With DFT-r2SCAN, we obtain for Yb₂Cu(BO₃)₂ (#12) a computed band gap with SOC of 0.00 eV.